{"compound": "Ge5Si2", "space_group": "R3m", "method": "Tersoff (force field)", "conventional cell volume (hexagonal axes) [Å³]": 917.2, "number of formula units Z": 6, "volume per atom [Å³]": 21.84}
{"compound": "Fe3Zn2", "space_group": "P-1", "method": "r2SCAN meta-GGA", "conventional cell volume [Å³]": 125.0, "number of formula units Z": 2, "volume per atom [Å³]": 12.50}
{"compound": "Cs2LiInCl6", "space_group": "Fm-3m", "method": "PET-OMAD-S (machine-learned potential)", "conventional cell volume (Z = 4) [Å³]": 1068}
{"compound": "Li2CdSnS4", "space_group": "Pmn21", "method": "r2SCAN+rVV10", "conventional cell volume (16 atoms) [Å³]": 359.2}
{"compound": "S", "space_group": "P3121", "method": "r2SCAN+rVV10", "conventional cell volume (3 atoms) [Å³]": 74.08}
{"compound": "CSi11", "space_group": "Pmm2", "method": "r2SCAN meta-GGA", "conventional cell volume [Å³]": 218.7, "number of atoms in the cell": 12}
{"compound": "ScPdNiIn", "space_group": "F-43m", "method": "optPBE-vdW", "conventional cell volume (16 atoms) [Å³]": 270.3, "volume per atom [Å³]": 16.89}
{"compound": "LaAuO2", "space_group": "P-6m2", "method": "SevenNet-0 (machine-learned potential)", "remark": "doubtful: it relaxed to a cell whose proportions differ from the given one's by over 8%", "conventional cell volume (4 atoms) [Å³]": 79.10}
{"compound": "CaFeIn3O4", "space_group": "Cm", "method": "r2SCAN meta-GGA", "conventional cell volume [Å³]": 2025, "number of formula units Z": 16}
{"compound": "TiNb5C5", "space_group": "Cm", "method": "r2SCAN meta-GGA", "conventional cell volume (22 atoms) [Å³]": 264.9}
{"compound": "α-Li3Sb", "method": "GGA-PBEsol", "conventional cell volume (Z = 2) [Å³]": 153.8}
{"compound": "fluorite-type PtSn2", "space_group": "Fm-3m", "method": "optB88-vdW", "conventional cell volume (Z = 4) [Å³]": 292.8, "volume per atom [Å³]": 24.40}
{"compound": "Ru3Pt", "space_group": "P-6m2", "method": "DFT-LDA", "conventional cell volume (Z = 1) [Å³]": 54.48}
{"compound": "Hf2NS", "space_group": "P4/mmm", "method": "GGA-PBE", "conventional cell volume (Z = 1) [Å³]": 58.17}
{"compound": "Ba2AgNb3O10", "space_group": "I-4m2", "method": "r2SCAN meta-GGA", "conventional cell volume [Å³]": 478.1, "number of atoms in the cell": 32}
{"compound": "Ta2SiGe", "space_group": "Pmmm", "method": "PET-OMat-S (machine-learned potential)", "conventional cell volume [Å³]": 65.89, "number of formula units Z": 1}